Simulation summary

Compound	Symmetry	System	Functional	Remark	Result	experiment
ZB gallium arsenide	-	Ru dopant on a Ga site, at the chemical potential limit most favorable to the defect	r²SCAN with HSE06 band edges	-	defect formation energy at mid-gap 2.10 eV	-
AgScF6	Fm-3m	-	DFT (r2SCAN)	-	theoretical density 3.30 g/cm3; signed distance to the hull of all other phases (positive above) 79 meV/atom; cohesive energy of the solid 4.15 eV/atom	-
hexagonal ordered KZnAs0.5P0.5	P-6m2, no. 187	-	r²SCAN+rVV10	-	shortest Zn–As bond length 2.38 Å; shortest Zn–P bond length 2.38 Å; shortest K–Zn bond length 3.44 Å	-
La2Pd3Sn4Ge	P-4m2	-	DFT (r2SCAN)	-	lightness in the CIE L*a*b* color space 78; colour parameter a* 1; colour coordinate b* 3; chroma in the CIE L*a*b* colour space 3	-
Y2Pd4AlGe3	P-4m2	-	DFT (r2SCAN)	-	intraband plasma frequency 4.78 eV; root-mean-square Fermi velocity 5.67 ×10⁵ m/s; ρ0 × λ 12.9 ×10⁻¹⁶ Ω m²; ħω_p,min 3.96 eV; maximum Drude plasma frequency 5.14 eV; resistivity scaling figure of merit ρλ for the best axis 11.1 ×10⁻¹⁶ Ω m²	-
CuSeS	P213	-	DFT (r2SCAN)	-	N(EF) 0.53 per eV per atom	-
cubic Fe12NiPd3	Pm-3m, no. 221	-	DFT (PBEsol)	without LO-TO splitting	highest phonon wavenumber at q = 0 (without LO–TO splitting) 291 cm-1	-
Ca3MoO6	Cmc21	-	DFT (r2SCAN)	-	low-frequency dielectric constant 8	-
trigonal InSiTe3	P-31m, no. 162	O dopant on a Te site, at the chemical potential limit most favorable to the defect	r²SCAN+rVV10 with HSE06 band edges	-	defect formation energy at the valence band maximum (q = +2) 2.12 eV; defect formation energy at the valence band maximum (q = +1) 2.65 eV; defect formation energy at the valence band maximum (q = 0) 2.36 eV	-
yavapaiite-type SrGeP2O8	C2/m, no. 12	-	DFT (PBEsol)	-	computed direct band gap 4.449 eV	-
hexagonal Ta6MnSn2	P-62m, no. 189	-	DFT (r2SCAN)	-	real part of the dielectric constant at a wavelength of 633 nm 5.1; imaginary dielectric function ε2(633 nm) 25	-
trigonal RaFeIO6	P312, no. 149	-	hybrid DFT (HSE06)	-	computed band gap 3.2 eV	-
rock salt neodymium phosphide	-	(110) surface, outermost layer NdP, subsurface NdP	DFT (r2SCAN)	-	workfunction 3.6 eV	-
CaMgSn	Pnma	-	r²SCAN + spin-orbit coupling	The undoped crystal's own electrons and holes change the coefficient by 10 μV/K or more up to 10²⁰ per cm³ at 300 K, up to 10²⁰ at 600 K and up to 10²⁰ at 900 K, and the second set's often at heavier doping and lower temperature too. Those values, of which some even have their sign reversed, hang on the overlap, and on giving electrons and holes the same relaxation time. r2SCAN can close a real gap. HSE06 gives these bands no gap	intrinsic Seebeck coefficient at 300 K -34 μV K⁻¹; intrinsic Seebeck coefficient at 600 K -39 μV K⁻¹; intrinsic Seebeck coefficient at 900 K -39 μV K⁻¹	-
monoclinic Pd6P	P21/c, no. 14	-	DFT (r2SCAN)	-	shortest Pd–P bond length 2.26 Å	-
cubic GaSb (gallium antimonide)	Pa-3, no. 205	-	DFT (r2SCAN)	-	theoretical density 5.997 g/cm3; mean NN distance 2.630 Å; lattice parameter a 7.513 Å; mean distance d_avg of the 4 nearest atoms from the Sb site 2.689 Å	GaSb (F-43m): density = 5.6137 g/cm³ (single crystal, 298 K)